compound	symmetry	case	experiment	method	result
phosphorene on WSTe	-	-	-	r²SCAN+rVV10	interlayer binding energy 18.8 meV Å⁻²; interlayer distance d 3.72 Å; interface dipole barrier 0.152 eV
zinc-blende GeSi	F-43m, No. 216	pressure: 4.5 GPa	Si0.5Ge0.5 (alloy, amorphous): optical gap 1.43 eV (film, hydrogenated a-Si,Ge:H, about 50 at.% Ge, magnetron sputtered, Tauc plot)	AK13	calculated band gap 1.43 eV
AgBa3Pt	Cmmm, No. 65	-	-	r2SCAN	minimum Ba–Pt interatomic distance 3.10 Å; minimum Ba–Ag interatomic distance 3.39 Å
NpO8Rb3Y3	R-3m, No. 166	Mössbauer hyperfine parameters of 237Np	-	r2SCAN	Np IS vs. NpAl2 -9 mm/s
AlMo12Ti	P2/m, No. 10	pressure: 12 GPa	-	r2SCAN	cell volume per atom 14.9 Å³ per atom
tetragonal Ruddlesden–Popper Ca3Mn2O7	-	-	-	r²SCAN+U shifted to the HSE06 gap	refractive index n (λ → ∞) 2.31; ε_inf 5.35; real refractive index (589 nm) 2.47; Δn(λ → ∞) 0.019; optical birefringence at 589 nm 0.013; energy at which direct absorption first reaches 1 per micrometre 2.85 eV
CaCu2Se4Si	I-42m, No. 121	constrained to the CaCu2SiS4 lattice	-	SevenNet-0 (machine-learned potential)	frequency of the lowest Γ-point optical mode (negative values denote imaginary frequencies) -51.21 1/cm
MgZnS2	Pmc21	at 600 K	-	r2SCAN	lattice thermal conductivity along the a axis within a single 100 nm grain 4.8 W/(m K); lattice thermal conductivity along the b axis within a single 100 nm grain 3.1 W/(m K); κL along c in a single 100 nm grain 3.6 W/(m K)